DFT results

We ran r²SCAN+rVV10 on Li2GeBr4 in Fdd2, orthorhombic and found that its unit cell volume (56 atoms) is 1398 Å³.

When Eu2NiP3 in Pnma, orthorhombic is calculated with PBE+U, the unit cell volume is 512.4 Å³ and the number of atoms in the cell is 24.

When Hf2V2CN2 in Imm2, orthorhombic is calculated with DFT (PBEsol), the unit cell volume is 161.2 Å³ and the number of atoms in the cell is 14.

When LaCuGe in P-6m2, hexagonal is calculated with CHGNet 0.3.0 (machine-learned potential), the unit cell volume is 66.45 Å³ and the number of atoms in the cell is 3.

We ran r²SCAN+U on Rb3NiO3 in Cmcm and found that its unit cell volume is 602.8 Å³ and its number of atoms in the cell is 28.

When YCrSeO6 in P-31c, trigonal is calculated with PBE+U, the unit cell volume (Z = 2) is 213.3 Å³ and the volume per atom is 11.85 Å³.

We ran DFT (r2SCAN) on FeB-type HfSi and found that its unit cell volume (Z = 4) is 135.4 Å³ and its volume per atom is 16.92 Å³.

When Nb2MoTe6 in C2/m is calculated with r²SCAN+rVV10, the unit cell volume is 484.6 Å³ and the number of formula units Z is 2.

We ran rev-vdW-DF2 on TeI2 in P42/mnm and found that its unit cell volume (6 atoms) is 283.5 Å³ and its volume per atom is 47.26 Å³.

We ran hybrid DFT (HSE06) on Mg2Pd3Sb in C2/m, monoclinic and found that its unit cell volume (Z = 2) is 198.9 Å³ and its volume per atom is 16.57 Å³.

When L12 ScIr3 in Pm-3m, cubic is calculated with DFT (PBEsol), the unit cell volume is 59.11 Å³ and the number of atoms in the cell is 4.

We ran DFT (PBEsol) on MnFe2Co in P-6m2, hexagonal and found that its unit cell volume (Z = 1) is 40.02 Å³ and its volume per atom is 10.01 Å³.

When LaZnGa in P63/mmc is calculated with DFT (r2SCAN), the unit cell volume is 140.7 Å³, the number of atoms in the cell is 6 and the volume per atom is 23.45 Å³.

When Sr2AgAuPSb in Cm, monoclinic is calculated with rev-vdW-DF2, the unit cell volume is 629.3 Å³ and the number of atoms in the cell is 24.

When P4S3Se3 in Cm, monoclinic is calculated with PBE+D3(BJ), the unit cell volume is 397.1 Å³ and the number of formula units Z is 2.

We ran DFT (r2SCAN) on Li2PtO2 in Immm and found that its unit cell volume is 104.4 Å³ and its number of atoms in the cell is 10.

When Cu4Sn3Pb5 in P-43m, cubic is calculated with PET-OMat-S (machine-learned potential), the unit cell volume is 295.4 Å³ and the number of formula units Z is 1.

We ran DFT (PBEsol) on HgSc4As4Se in R3m, rhombohedral and found that its unit cell volume (hexagonal axes) is 832.9 Å³ and its number of atoms in the cell is 30.

We ran DFT (LDA) on MnBi in P63/mmc and found that its unit cell volume is 81.42 Å³ and its number of atoms in the cell is 4.

We ran DFT (r2SCAN) on MgMnPt4Ga2 in C2/m, monoclinic and found that its unit cell volume (Z = 2) is 238.4 Å³.

We ran DFT (r2SCAN) on LiZn4As3 in R-3m, rhombohedral and found that its unit cell volume (hexagonal axes) is 456.7 Å³ and its number of formula units Z is 3.

When Cd4BiTeSBr in I-4m2, tetragonal is calculated with MACE-MPA-0 (machine-learned potential), the unit cell volume is 433.6 Å³, the number of formula units Z is 2 and the volume per atom is 27.10 Å³.

When Cu2HgTiS4 in I-42m, tetragonal is calculated with DFT (r2SCAN), the unit cell volume is 323.1 Å³ and the number of atoms in the cell is 16.

We ran r²SCAN+D3(BJ) on CuSO4 in P2_1/m, monoclinic (remark: not the ground state) and found that its unit cell volume (12 atoms) is 148.3 Å³ and its volume per atom is 12.36 Å³.